1. weberite-type Ag2Te2O7: HSE06 with spin–orbit coupling Seebeck coefficient S (undoped, DOS scattering, 600 K) -528 μV K⁻¹, Seebeck coefficient S (undoped, DOS scattering, 900 K) -352 μV K⁻¹
2. MgBi4O8 [P-1, No. 2]: r²SCAN with spin–orbit coupling (remark: The undoped crystal's own electrons and holes change the coefficient by 10 μV/K or more up to 10¹⁹ per cm³ at 900 K, and the second set's often at heavier doping and lower temperature too. Those values hang on the gap, and on giving electrons and holes the same relaxation time. r2SCAN usually makes a gap too narrow. HSE06 gives these bands a gap of 1.68 eV) Seebeck coefficient S (undoped, DOS scattering, 600 K) -780 μV K⁻¹, Seebeck coefficient S (undoped, DOS scattering, 900 K) -542 μV K⁻¹
3. Rh2S3O12 [R-3, No. 148]: r²SCAN with spin–orbit coupling (remark: The holes are so heavy that they may hop rather than move in bands, which the calculation assumes) Seebeck coefficient S (undoped, DOS scattering, 900 K) -475 μV K⁻¹
4. Sc2Se3 [C2/m, No. 12]: r²SCAN with spin–orbit coupling (remark: The undoped crystal's own electrons and holes change the coefficient by 10 μV/K or more up to 10¹⁸ per cm³ at 900 K, and the second set's often at heavier doping and lower temperature too. Those values hang on the gap, and on giving electrons and holes the same relaxation time. r2SCAN usually makes a gap too narrow. HSE06 gives these bands a gap of 1.24 eV) Seebeck coefficient S (undoped, DOS scattering, 600 K) 247 μV K⁻¹, Seebeck coefficient S (undoped, DOS scattering, 900 K) 168 μV K⁻¹